crystal, space group, case, theory, remark, result
GeMg4O5, I4/mmm, -, MACE-MPA-0 (machine-learned potential), -, "single-crystal elastic constant C44 58.43 GPa; Hill-averaged Poisson ratio 0.298; speed of sound (longitudinal, polycrystalline) 7.349 km/s; S-wave velocity of the polycrystalline material 3.944 km/s; elastic Debye temperature θD 593.9 K"
V12MnAl3, Pmmm, -, r2SCAN, -, T_MFA 509 K; TCW -536 K
K3CmO3, Imma, -, HSE06, -, computed band-gap energy 1.92 eV
germanium carbide, P-6m2, -2% isotropic strain within the (0001) plane, PBEsol on HSE06 bands+SOC, -, isotropically averaged electron mobility μe at 300 K 885.3 cm²/Vs; mean mobility of electrons parallel to the strained plane at T = 300 K 787.0 cm²/Vs; electron mobility perpendicular to the strained plane at 300 K 1082 cm²/Vs; orientation-averaged mobility of holes at 300 K 249.9 cm²/Vs; hole mobility at 300 K averaged over directions in the strained plane 372.1 cm²/Vs; hole drift mobility perpendicular to the plane of strain (T = 300 K) 5.545 cm²/Vs
SrV4Si2, Cmmm, -, r2SCAN, -, ΔEf -0.14 eV atom⁻¹
Ba2Ag2ZnO2Se2, Cmce, -, r2SCAN+SOC, -, undoped conductivity σ divided by scattering time τ at 900 K 0.00066 ×10¹⁸ per Ω m s
Rb2YNpSe4, P2/m, -, r2SCAN+rVV10, -, energy separation between the spin-up and spin-down valence band maxima 1.64 eV; energy of the other spin channel's band edge above the conduction band minimum 0.22 eV
iron diarsenide, Pnnm, -, r2SCAN, -, elastic modulus c11 338 GPa; elastic modulus c12 68.8 GPa; elastic modulus c13 99.6 GPa; elastic modulus c22 368 GPa; elastic modulus c23 32.7 GPa; elastic modulus c33 262 GPa
Zr2VC, P63/mmc, -, PBEsol+DMFT, -, largest screened d-shell local moment in the paramagnetic phase 2.112 μ_B; maximum short-time (τ = 0) d-shell moment 2.759 μ_B
monoclinic ZrO2, P21/c, Sc on Zr's site next to Ti on Zr's site, HSE06, the host may rearrange around Sc_Zr–Ti_Zr(+1), donor level (+/0) above Ev 0.41 eV; donor level (+/0) below Ec 4.79 eV
NiCu6Ga, I4/mmm, -, r2SCAN, -, unscreened Drude plasma energy 7.11 eV; lowest bare plasma energy over all polarisations 6.11 eV; lowest-energy plasmon 10.93 eV; LSPR quality factor −ε′/ε″ (λ = 633 nm) 0.87; solar absorptance of an opaque sample 26 %; luminous transmittance of a 10 nm thick film 30 %
CsCo2PdBr8, R-3, -, r2SCAN+U+rVV10, -, ΔEf -0.75 eV atom⁻¹
CuAuSi, F-43m, -, r2SCAN, -, R at λ = 450 nm 29 %; R at λ = 550 nm 88 %; R at λ = 633 nm 93 %; R at λ = 650 nm 94 %
Cs2VCl5F, I4mm, -, r2SCAN+U+rVV10, -, nearest-neighbour V–F distance 1.77 Å; nearest-neighbour V–Cl distance 2.30 Å; nearest-neighbour Cs–Cl distance 3.54 Å
crystalline Ni3Cd on amorphous HfO2 with 2 O/nm² between them, -, -, r2SCAN with HSE06 band edges, a learned potential made the glass; doubtful, p-type barrier height 3.33 eV
Zr8C3N2, C2/m, "(110) surface, ending in 2 Zr over CN", r2SCAN, -, out-of-plane displacement of outer zirconium atoms (positive away from the slab centre) -0.12 Å
Al3VO6, P2/c, -, r2SCAN+U, -, bulk elastic modulus 246 GPa
YbCdTiSbO7, Imma, -, r2SCAN, -, ΔEf -2.51 eV atom⁻¹
Sc2(HPO3)3, P6_3/m, -, r2SCAN shifted to the HSE06 gap, -, "ordinary-ray index of refraction at a wavelength of 589 nm 1.60; n (E ∥ c, λ = 589 nm) 1.63"
Li4Ca2MgSi2N6, C2/m, Cu replacing Mg, HSE06, -, donor level (+/0) above Ev 0.82 eV; donor level (+/0) below Ec 3.77 eV; acceptor level (0/-) above Ev 2.38 eV; acceptor level (0/-) below Ec 2.21 eV
LaIr2B2C, I4/mmm, -, MACE-MPA-0 (machine-learned potential), -, lowest ω_opt(Γ) (< 0 if imaginary) 70.32 cm⁻¹
Y2AlSe, Cmcm, -, r2SCAN, -, Y 4d orbital occupancy per atom 2.1; EF-referenced center of mass of the occupied Y 4d partial DOS -2.36 eV; Al 3p orbital occupancy per atom 2.4; EF-referenced center of mass of the occupied Al 3p partial DOS -1.78 eV; Se 4p orbital occupancy per atom 4.6; EF-referenced center of mass of the occupied Se 4p partial DOS -4.75 eV
NaTl2F3, Immm, -, r2SCAN+rVV10 shifted to the HSE06 gap, -, static refractive index n(0) 2.07; high-frequency relative permittivity 4.30; n(589 nm) 2.25; birefringence Δn at long wavelengths 0.290; Δn at 589 nm 0.530; lowest photon energy with direct absorption coefficient α_dir ≥ 1 μm⁻¹ 2.54 eV
ordered Cd0.25Zn0.75S, Pmn2_1, -, perturbation theory (r2SCAN), -, ε_inf specified in the AMSET settings 5.4